Computed values

Li₉Fe₅O₁₄ (P1̄, #2); r²SCAN+U; unit cell volume: 236.0 Å³; number of formula units Z: 1